Simulation summary

When Li2PaUO6 (space group R-3) is calculated with r²SCAN, the magnetic moment per formula unit is 1.0 μB. We ran r²SCAN on LaCoRuAs2 (space group Cccm) and found that its magnetic moment per formula unit is 0.00 μB. We ran r²SCAN on ThCr2Si2-type Co2SmP2 (remark: 4f moments left out; the magnetic order is undecided) and found that its magnetic moment per formula unit is 1.68 μB. When LuAsO3 (space group R-3) is calculated with PBE, the magnetic moment per formula unit is 0.00 μB. When IrAlMgKO6 (space group No. 149) is calculated with r2SCAN+rVV10 (remark: the magnetic order is undecided), the magnetic moment per formula unit is 0.00 μB. We ran r²SCAN on Pt2NbTi (space group No. 123) and found that its magnetic moment per formula unit is 0.70 μB. When Pt2MgLi (space group No. 225) is calculated with r²SCAN, the magnetic moment per formula unit is 0.00 μB. When AlNi2Pd (space group No. 123) is calculated with HSE12 (remark: doubtful: the cell isn't fully relaxed; another spin order may be lower), the magnetic moment per formula unit is 1.14 μB. When CsHf4N5 (space group P21/m) is calculated with r2SCAN+rVV10, the magnetic moment per formula unit is 0.00 μB. When Sn5Pt5Ta4 (space group No. 82) is calculated with PBE, the magnetic moment per formula unit is 0.00 μB. When Bi2O(SeO3)2 (space group P42/ncm) is calculated with r2SCAN+rVV10, the magnetic moment per formula unit is 0.00 μB. We ran PBE+D3(BJ) on NiCaPI (space group No. 160) (remark: another spin order may be lower) and found that its magnetic moment per formula unit is 0.57 μB. We ran r²SCAN on AlMoB3 (space group No. 63) and found that its magnetic moment per formula unit is 0.00 μB. We ran r²SCAN on CuTe2 (space group No. 205) and found that its magnetic moment per formula unit is 0.00 μB. We ran r2SCAN+rVV10 on SrO2 (space group No. 71) and found that its magnetic moment per formula unit is 0.00 μB. We ran PBE on Ba2CrVS6 (space group P-3m1) (remark: another spin order may be lower) and found that its magnetic moment per formula unit is 2.54 μB.